{"formula": "monoclinic S5Sc4Se", "sg": "C2/m", "case": "vacancy on the sulfur sublattice (VS), on the 4i (0.34, 0, 0.67) site", "xc": "r²SCAN with HSE06 band edges", "remark": "further charges may be stable", "(2+/+) level relative to the valence band maximum [eV]": 0.92, "(2+/+) level's depth below the conduction band minimum [eV]": 0.07, "(+/0) level relative to the valence band maximum [eV]": 0.97, "(+/0) level's depth below the conduction band minimum [eV]": 0.02}
{"formula": "monoclinic Ag2In2Se3Te", "sg": "C2", "case": "tin atom occupying an indium lattice site (SnIn)", "xc": "r²SCAN+rVV10 with HSE06 band edges", "(+/0) level relative to the valence band maximum [eV]": 0.92, "(+/0) level's depth below the conduction band minimum [eV]": 0.01}